Calculated properties

| formula | symmetry | theory | remark | result |
|---|---|---|---|---|
| NbBeSi | No. 62 | DFT (r2SCAN) | - | energy above hull 6 meV/atom; cohesive energy 5.46 eV/atom; states at Fermi level 0.35 per eV per atom; unenhanced Sommerfeld coefficient 2.52 mJ/(mol K²); density 5.71 g/cm³ |
| ScTa2C3 | Immm | DFT (r2SCAN) | - | energy above hull 0.0 meV/atom; cohesive energy 7.96 eV/atom; states at Fermi level 0.23 per eV per atom; unenhanced Sommerfeld coefficient 3.30 mJ/(mol K²); density 10.77 g/cm³; formation energy with spin-orbit coupling -0.826 eV/atom |
| Ba5PdAg2O | Cmc21 | DFT (r2SCAN) | - | energy above hull 48 meV/atom; cohesive energy 3.38 eV/atom; states at Fermi level 0.48 per eV per atom; unenhanced Sommerfeld coefficient 10.17 mJ/(mol K²); density 5.12 g/cm³ |
| BaCa$_2$Al$_2$Ge$_2$ | No. 71 | DFT (r2SCAN) | - | energy above hull 11 meV/atom; cohesive energy 3.61 eV/atom; states at Fermi level 0.28 per eV per atom; unenhanced Sommerfeld coefficient 4.69 mJ/(mol K²); density 3.63 g/cm³ |
| Pd12Au3Zn | P4/mmm | DFT (r2SCAN) | - | energy above hull 4 meV/atom; cohesive energy 3.94 eV/atom; states at Fermi level 1.06 per eV per atom; unenhanced Sommerfeld coefficient 40.0 mJ/(mol K²); density 13.13 g/cm³; formation energy with spin-orbit coupling -0.137 eV/atom |
| ScZr$_2$As$_2$ | No. 127 | DFT (r2SCAN) | - | energy above hull 78 meV/atom; cohesive energy 5.42 eV/atom; states at Fermi level 0.42 per eV per atom; unenhanced Sommerfeld coefficient 5.00 mJ/(mol K²); density 6.44 g/cm³ |
| PrIr₃B₂ | P6/mmm | DFT (r2SCAN) | 4f levels left out | energy above hull 39 meV/atom; states at Fermi level 0.39 per eV per atom; unenhanced Sommerfeld coefficient 5.52 mJ/(mol K²); density 14.83 g/cm³; formation energy with spin-orbit coupling -0.663 eV/atom |
| LaPdAg$_4$ | No. 216 | DFT (r2SCAN) | - | energy above hull 70 meV/atom; cohesive energy 3.50 eV/atom; states at Fermi level 0.68 per eV per atom; unenhanced Sommerfeld coefficient 9.60 mJ/(mol K²); density 9.45 g/cm³ |
| V$_{12}$PdPt$_3$ | No. 47 | DFT (r2SCAN) | - | energy above hull 22 meV/atom; cohesive energy 5.23 eV/atom; states at Fermi level 1.05 per eV per atom; unenhanced Sommerfeld coefficient 39.8 mJ/(mol K²); density 9.83 g/cm³; formation energy with spin-orbit coupling -0.416 eV/atom |
| AgAuSnSe$_4$ | No. 74 | r2SCAN+rVV10 | - | energy above hull 88 meV/atom; cohesive energy 3.20 eV/atom; states at Fermi level 0.28 per eV per atom; unenhanced Sommerfeld coefficient 4.62 mJ/(mol K²); density 7.14 g/cm³; formation energy with spin-orbit coupling -0.166 eV/atom |
| Ca$_2$In$_3$ | No. 43 | DFT (r2SCAN) | - | energy above hull 60 meV/atom; cohesive energy 2.80 eV/atom; states at Fermi level 0.39 per eV per atom; unenhanced Sommerfeld coefficient 4.60 mJ/(mol K²); density 4.98 g/cm³ |
| Ca$_2$Mg$_3$Pd$_4$ | No. 64 | DFT (r2SCAN) | - | energy above hull 61 meV/atom; cohesive energy 3.48 eV/atom; states at Fermi level 0.33 per eV per atom; unenhanced Sommerfeld coefficient 6.93 mJ/(mol K²); density 5.41 g/cm³ |
| Ba$_2$IrSi | No. 164 | DFT (r2SCAN) | - | energy above hull 60 meV/atom; cohesive energy 4.54 eV/atom; states at Fermi level 0.43 per eV per atom; unenhanced Sommerfeld coefficient 4.00 mJ/(mol K²); density 6.65 g/cm³; formation energy with spin-orbit coupling -0.566 eV/atom |
| BiRhTiO6 | P312 | DFT (r2SCAN) | - | energy above hull 82 meV/atom; cohesive energy 5.00 eV/atom; states at Fermi level 0.28 per eV per atom; unenhanced Sommerfeld coefficient 5.94 mJ/(mol K²); density 7.14 g/cm³; formation energy with spin-orbit coupling -1.673 eV/atom |
| Mg8Co | I4/mmm | DFT (r2SCAN) | - | energy above hull 89 meV/atom; cohesive energy 1.96 eV/atom; states at Fermi level 0.35 per eV per atom; unenhanced Sommerfeld coefficient 7.56 mJ/(mol K²); density 2.28 g/cm³ |
| Ba$_3$Pt$_4$In$_2$ | No. 12 | DFT (r2SCAN) | - | energy above hull 55 meV/atom; cohesive energy 4.54 eV/atom; states at Fermi level 0.34 per eV per atom; unenhanced Sommerfeld coefficient 7.20 mJ/(mol K²); density 9.82 g/cm³; formation energy with spin-orbit coupling -0.757 eV/atom |
| Ta$_4$MoS$_8$ | No. 164 | r2SCAN+rVV10 | - | energy above hull 124 meV/atom; cohesive energy 6.01 eV/atom; states at Fermi level 0.45 per eV per atom; unenhanced Sommerfeld coefficient 13.8 mJ/(mol K²); density 7.65 g/cm³; formation energy with spin-orbit coupling -1.089 eV/atom |
| Sc$_3$ZnC | No. 74 | DFT (r2SCAN) | - | energy above hull 0.0 meV/atom; cohesive energy 4.76 eV/atom; states at Fermi level 0.85 per eV per atom; unenhanced Sommerfeld coefficient 9.95 mJ/(mol K²); density 3.94 g/cm³ |
| Ho2Ni3Si5 | Ibam | DFT (r2SCAN) | - | energy above hull 0.0 meV/atom; states at Fermi level 0.24 per eV per atom; unenhanced Sommerfeld coefficient 5.7 mJ/(mol K²); density 7.31 g/cm³ |
| U$_6$CN$_5$ | No. 12 | DFT (r2SCAN) | - | energy above hull 3 meV/atom; cohesive energy 6.67 eV/atom; states at Fermi level 0.65 per eV per atom; unenhanced Sommerfeld coefficient 18.4 mJ/(mol K²); density 13.95 g/cm³; formation energy with spin-orbit coupling -1.358 eV/atom |
| SrAu2In4 | Cmmm | DFT (r2SCAN) | - | energy above hull 79 meV/atom; cohesive energy 3.04 eV/atom; states at Fermi level 0.31 per eV per atom; unenhanced Sommerfeld coefficient 5.18 mJ/(mol K²); density 8.92 g/cm³; formation energy with spin-orbit coupling -0.438 eV/atom |
| ScNi$_4$B | No. 191 | DFT (r2SCAN) | - | energy above hull 18 meV/atom; cohesive energy 5.25 eV/atom; states at Fermi level 0.42 per eV per atom; unenhanced Sommerfeld coefficient 5.88 mJ/(mol K²); density 7.03 g/cm³ |
| Sc$_5$AgAl$_4$ | No. 123 | DFT (r2SCAN) | - | energy above hull 9 meV/atom; cohesive energy 4.17 eV/atom; states at Fermi level 0.62 per eV per atom; unenhanced Sommerfeld coefficient 14.5 mJ/(mol K²); density 3.78 g/cm³ |
| YMgPt$_2$Si$_2$ | No. 164 | DFT (r2SCAN) | - | energy above hull 29 meV/atom; cohesive energy 5.44 eV/atom; states at Fermi level 0.36 per eV per atom; unenhanced Sommerfeld coefficient 5.04 mJ/(mol K²); density 8.86 g/cm³; formation energy with spin-orbit coupling -1.007 eV/atom |